DFT results

Task: estimate the r2SCAN+rVV10 result for glassy Si–Al–O–N (37.1 at.% Si, 2.8 at.% Al, 23.4 at.% O and 36.7 at.% N) (remark: a learned potential made the glass).
Answer: vibrational entropy at 300 K 1.32 k_B per atom and energy of zero-point motion 108 meV/atom